Simulation summary

With r2SCAN, we obtain for VCoNi6 (Amm2) a ΔE_hull of 52 meV atom⁻¹, a cohesive energy (E_coh) of 4.73 eV/atom, a density of states at the Fermi energy of 0.88 per eV per atom, a Sommerfeld parameter γ from the bare DOS at EF of 16.64 mJ/(mol K²) and a calculated density of 8.92 g cm⁻³. With r2SCAN, we obtain for monoclinic Sr₂LaIrO₆ (P2₁/c) a ΔE_hull of 34 meV atom⁻¹, a cohesive energy (E_coh) of 5.68 eV/atom, a density of states at the Fermi energy of 0.23 per eV per atom, a Sommerfeld parameter γ from the bare DOS at EF of 5.4 mJ/(mol K²), a calculated density of 6.79 g cm⁻³ and an E_form (SOC) of -2.525 eV/atom. With r2SCAN, we obtain for tetragonal MgNi₉Sb₂ (P4/mmm) a ΔE_hull of 59 meV atom⁻¹, a cohesive energy (E_coh) of 4.15 eV/atom, a density of states at the Fermi energy of 0.47 per eV per atom, a Sommerfeld parameter γ from the bare DOS at EF of 13.3 mJ/(mol K²), a calculated density of 8.97 g cm⁻³ and an E_form (SOC) of -0.091 eV/atom. With r2SCAN, we obtain for Sc2SiSe (P4/mmm) a ΔE_hull of 70 meV atom⁻¹, a cohesive energy (E_coh) of 5.12 eV/atom, a density of states at the Fermi energy of 0.22 per eV per atom, a Sommerfeld parameter γ from the bare DOS at EF of 2.08 mJ/(mol K²) and a calculated density of 4.01 g cm⁻³. With r2SCAN, we obtain for tetragonal Y₅Ge₂Bi (I4/mcm) a ΔE_hull of 36 meV atom⁻¹, a cohesive energy (E_coh) of 4.71 eV/atom, a density of states at the Fermi energy of 0.64 per eV per atom, a Sommerfeld parameter γ from the bare DOS at EF of 12.08 mJ/(mol K²), a calculated density of 6.20 g cm⁻³ and an E_form (SOC) of -0.870 eV/atom. With r2SCAN, we obtain for tetragonal Y₂Cu₃AuGa₄ (P-4m2) a ΔE_hull of 30 meV atom⁻¹, a cohesive energy (E_coh) of 4.01 eV/atom, a density of states at the Fermi energy of 0.43 per eV per atom, a Sommerfeld parameter γ from the bare DOS at EF of 10.1 mJ/(mol K²), a calculated density of 8.05 g cm⁻³ and an E_form (SOC) of -0.543 eV/atom. Calculations on orthorhombic SrZnGe₂ (Cmcm) with r2SCAN yield a ΔE_hull of 20 meV atom⁻¹, a cohesive energy (E_coh) of 3.21 eV/atom, a density of states at the Fermi energy of 0.26 per eV per atom, a Sommerfeld parameter γ from the bare DOS at EF of 2.44 mJ/(mol K²) and a calculated density of 5.61 g cm⁻³. Calculations on monoclinic NaPb₂OsO₆ (P2₁/c) with r2SCAN yield a ΔE_hull of 0.0 meV atom⁻¹, a cohesive energy (E_coh) of 4.53 eV/atom, a density of states at the Fermi energy of 0.28 per eV per atom, a Sommerfeld parameter γ from the bare DOS at EF of 6.7 mJ/(mol K²), a calculated density of 8.81 g cm⁻³ and an E_form (SOC) of -1.277 eV/atom.